| Compound | Space group | Functional | Result |
|---|---|---|---|
| K3P | P63/mmc, No. 194 | r²SCAN | volume of the unit cell 280.1 Å³; number of atoms in the cell 8 |
| Na2BiSbO6 | R3, No. 146 | GGA-PBE | unit cell volume (hexagonal axes) 430.9 Å³; number of formula units Z 3; volume per atom 14.36 Å³ |
| Al4N3Sb | P-4m2, No. 115 | GGA-PBEsol | cell volume V 113.7 Å³; number of atoms in the cell 8 |
| Sc2Se3 | Fddd, No. 70 | r²SCAN | unit cell volume 1939 Å³; number of atoms in the cell 80 |
| PdNiSn8 | C222, No. 21 | GGA-PBEsol | volume of the conventional unit cell (Z = 2) 457.7 Å³; volume per atom 22.88 Å³ |
| Y2FeS4 | R-3m, No. 166 | r2SCAN+rVV10 | volume of the unit cell (hexagonal axes, 21 atoms) 472.9 Å³ |
| Al2B2Sb3P | P-6m2, No. 187 | LDA | unit cell volume (8 atoms) 158.6 Å³ |
| Ag2GeS3 | Cmc21, No. 36 | HSE | cell volume 544.8 Å³; number of formula units Z 4; volume per atom 22.70 Å³ |
| HfZn2Ga | P4/mmm, No. 123 | r²SCAN | volume of the unit cell (Z = 1) 63.96 Å³ |
| La9In3C2 | P-3m1, No. 164 | r²SCAN | unit cell volume (Z = 1) 421.1 Å³ |
| antiperovskite Ca3SnO | Pm-3m, No. 221 | GGA-PBEsol | unit-cell volume 109.2 Å³; number of formula units Z 1 |
| Cu2HfTe3 | C2/m, No. 12 | BEEF-vdW | volume of the conventional unit cell (Z = 4) 620.1 Å³ |